r2SCAN gives LiCmCu₂P₂ (P-3m1, no. 164) a heat of formation with spin-orbit effects included of -0.850 eV/atom and a D(E_F) with spin-orbit interaction of 0.05 per eV per atom.